Simulation summary

With DFT-r2SCAN, we obtain for ZrPd2Zn2 intermetallic (C2/m) an elastic constant (C11) of 218 GPa, an elastic constant (C12) of 129 GPa, an elastic constant (C13) of 105 GPa, an elastic constant (C22) of 174 GPa, an elastic constant (C23) of 135 GPa and an elastic constant (C33) of 180 GPa. Calculations on Pt3Bi4 intermetallic (C2/m) with r2SCAN+rVV10 yield an elastic constant (C11) of 142 GPa, an elastic constant (C12) of 70.5 GPa, an elastic constant (C13) of 59.4 GPa, an elastic constant (C22) of 142 GPa, an elastic constant (C23) of 76.5 GPa and an elastic constant (C33) of 116 GPa. With DFT-r2SCAN, we obtain for CaRh4In8 intermetallic (I4/mmm) an elastic constant (C11) of 188 GPa, an elastic constant (C12) of 81.0 GPa, an elastic constant (C13) of 65.3 GPa, an elastic constant (C33) of 184 GPa, an elastic constant (C44) of 40.5 GPa and an elastic constant (C66) of 38.7 GPa. Calculations on Ag2CdSnSe2S2 (Fmm2) with r2SCAN+rVV10 and r2SCAN yield an elastic constant (C11) of 77.7 GPa, an elastic constant (C12) of 38.4 GPa, an elastic constant (C13) of 49.0 GPa, an elastic constant (C22) of 84.8 GPa, an elastic constant (C23) of 53.8 GPa and an elastic constant (C33) of 69.0 GPa. Calculations on scandium selenide (Sc5Se4) (I4/m) with DFT-r2SCAN yield an elastic constant (C11) of 88.0 GPa, an elastic constant (C12) of 64.0 GPa, an elastic constant (C13) of 36.2 GPa, an elastic constant (C33) of 115 GPa, an elastic constant (C44) of 26.7 GPa and an elastic constant (C66) of 34.5 GPa. With DFT-r2SCAN, we obtain for Mg2Au2Ga3 intermetallic (C2/m) an elastic constant (C44) of 26.4 GPa, an elastic constant (C55) of 27.9 GPa, an elastic constant (C66) of 18.9 GPa, an elastic constant (C15) of 9.2 GPa, an elastic constant (C25) of 1.6 GPa and an elastic constant (C35) of -0.6 GPa. Calculations on La6MgCo2 intermetallic (C2/m) with DFT-r2SCAN yield an elastic constant (C11) of 42.5 GPa, an elastic constant (C12) of 34.0 GPa, an elastic constant (C13) of 13.0 GPa, an elastic constant (C22) of 49.1 GPa, an elastic constant (C23) of 17.1 GPa and an elastic constant (C33) of 51.8 GPa. With DFT-r2SCAN, we obtain for Na3AlP3O9N (P213) an elastic constant (C11) of 98.5 GPa, an elastic constant (C12) of 47.6 GPa and an elastic constant (C44) of 52.7 GPa. With DFT-r2SCAN, we obtain for Mg4Au5Sn (P4/mmm) an elastic constant (C11) of 105 GPa, an elastic constant (C12) of 82.0 GPa, an elastic constant (C13) of 83.0 GPa, an elastic constant (C33) of 101 GPa, an elastic constant (C44) of 23.0 GPa and an elastic constant (C66) of 42.9 GPa. Calculations on C10H16O4S2 (P-1) with r2SCAN+rVV10 yield an elastic constant (C24) of 1.7 GPa, an elastic constant (C25) of -0.7 GPa, an elastic constant (C26) of 0.8 GPa, an elastic constant (C34) of -6.5 GPa, an elastic constant (C35) of -6.5 GPa and an elastic constant (C36) of 4.0 GPa. Calculations on NH4C2HO4 (P21/c) with r2SCAN+rVV10 yield an elastic constant (C46) of 6.3 GPa. With DFT-r2SCAN, we obtain for Sc3Ir4In (R-3m) an elastic constant (C11) of 317 GPa, an elastic constant (C12) of 126 GPa, an elastic constant (C13) of 118 GPa, an elastic constant (C33) of 320 GPa, an elastic constant (C44) of 89.0 GPa and an elastic constant (C14) of -10.9 GPa.